hexagonal Tc(0001)/rhombohedral SmSI(0001) junction; r²SCAN+rVV10; shortest distance across: 2.94 Å; interface dipole: 1.09 eV
hexagonal V2AlC(0001)/cubic SrO(100) junction; r²SCAN+rVV10; shortest distance across: 2.26 Å; interface dipole: 3.89 eV
monoclinic Cu6Sn5(001)/cubic Bi2Sn2O7(110) junction; r²SCAN+rVV10; shortest distance across: 1.93 Å
NaCl-type NdSb(100)/orthorhombic RbO(001) junction; r²SCAN+rVV10; shortest distance across: 3.77 Å; interface dipole: 2.64 eV
antifluorite Ir2P(110)/orthorhombic Tl2BeF4(001) junction; r²SCAN+rVV10; shortest distance across: 2.29 Å; interface dipole: 1.02 eV
normal spinel MgIn2S4(100)/cubic GaP(100) junction; r²SCAN+rVV10; shortest distance across: 2.33 Å; interface dipole: -0.354 eV
tetragonal NbP(001)/cubic TaN(100) junction, lattice match 2; r²SCAN+rVV10; shortest distance across: 2.08 Å
cubic TiC(100)/trigonal CaMg2As2(0001) junction, lattice match 2; r²SCAN+rVV10; shortest distance across: 2.01 Å; interface dipole: 1.42 eV
Cmcm NiB(010) on C2/m Ga2O3(100); r²SCAN+rVV10; shortest distance across: 2.13 Å; interface dipole: 0.612 eV
cubic C(110)/monoclinic SrBiO3(10-1) junction; r²SCAN+rVV10; shortest distance across: 1.38 Å
hexagonal YCu5(10-10)/orthorhombic AlGaN2(100) [wurtzite (11-20)] junction, lattice match 4; r²SCAN+rVV10; shortest distance across: 2.02 Å; interface dipole: -1.22 eV
cubic TiN(100)/cubic antiperovskite K3OI(110) junction; r²SCAN+rVV10; shortest distance across: 2.81 Å; interface dipole: 1.41 eV